{"formula": "triclinic RaOs2F12", "sg": "P-1", "case": "Mössbauer signal from 189Os nuclei", "xc": "r²SCAN+rVV10", "Os Mössbauer isomer shift with respect to the ¹⁸⁹Ir source [mm/s]": 0.22}